First-principles data

When Zr2AuIn2 [Pmm2] is calculated with r2SCAN, the unit cell volume is 448.8 Å³ and the number of atoms in the cell is 20.
We ran r2SCAN+U+rVV10 on Mo2CaF14 [R-3] and found that its unit cell volume (hexagonal axes) is 697.2 Å³ and its number of atoms in the cell is 51.
We ran r2SCAN+D3(BJ) on HgNa2Te2 [I4/mmm] and found that its unit cell volume (10 atoms) is 354.5 Å³.
We ran PET-OMat-S (machine-learned potential) on AlNiRuNb [I-4m2] and found that its unit cell volume is 114.4 Å³ and its number of formula units Z is 2.
We ran SevenNet-0 (machine-learned potential) on GaAlBaO3F2 [P-62c] and found that its unit cell volume is 219.2 Å³ and its number of atoms in the cell is 16.
When rhombohedral InSe is calculated with MACE-MPA-0+D3(BJ) (machine-learned potential), the unit cell volume (hexagonal axes) is 362.2 Å³ and the number of formula units Z is 6.
We ran r2SCAN+rVV10 on CrAlScFeTe6 [Cm] and found that its unit cell volume is 584.2 Å³ and its number of formula units Z is 2.
When AlMn2SrAsO3 [I4mm] is calculated with r2SCAN, the unit cell volume is 224.0 Å³ and the number of formula units Z is 2.
When TiV2TaC4 [R3m] is calculated with SOGGA11, the unit cell volume (hexagonal axes, Z = 3) is 243.2 Å³.
When spinel CdYb2S4 is calculated with vdW-DF2, the unit cell volume (56 atoms) is 1504 Å³.
When Pb3Cd3Se2Te4 [P3m1] is calculated with PBE, the unit cell volume (Z = 1) is 474.3 Å³.
We ran MACE-MPA-0 (machine-learned potential) on NiNbTiSi3 [Amm2] and found that its unit cell volume is 170.6 Å³, its number of formula units Z is 2 and its volume per atom is 14.21 Å³.